Calculated properties

| Formula | Method | Calculated least direct gap [eV] |
|---|---|---|
| cinnabar-type HgO | HSE06 | 2.61 |